formula & space group & case & method & result \\
\hline
tetragonal NiCo$_{2}$Fe & P4/mmm & - & r2SCAN & mean Bader charge on iron atoms 0.37 e; mean Bader charge on cobalt atoms -0.03 e; mean Bader charge on nickel atoms -0.31 e \\
monoclinic MoSr$_{2}$K$_{3}$O$_{6}$ & C2/m & - & r2SCAN+U & shortest Mo–O bond length 1.94 angstrom; shortest Sr–O bond length 2.47 angstrom; shortest K–O bond length 2.66 angstrom \\
Pbcm CaNb2O4(100) on Fm-3m CaSe(100) & - & - & r2SCAN+rVV10 with HSE06 band edges & VBO (CaNb$_{2}$O$_{4}$ relative to CaSe) 1.95 eV; CBO (CaNb$_{2}$O$_{4}$ relative to CaSe) 1.20 eV \\
rhombohedral Ga$_{4}$CdSb$_{4}$Se & R3m & at 300 K & r2SCAN+rVV10 & upper cut-off frequency enclosing 50% of the integrated spectral thermal conductivity κ(ω) 40 cm^-1; upper cut-off frequency enclosing 90% of the integrated spectral thermal conductivity κ(ω) 81 cm^-1 \\